Computed values

* rhombohedral CsNbCl6 (cesium hexachloroniobate(V)) in R-3, under an applied pressure of 2 GPa: HSE06 calculated band gap 3.4 eV
* orthorhombic WTa3Se2S6 in Imm2: HSE06 calculated band gap 0.0 eV
* ZnGa3Al4 in Pmna: r2SCAN calculated band gap 0.0 eV
* Tl2Mn3S6 in C2/m: HSE06 calculated band gap 0.0 eV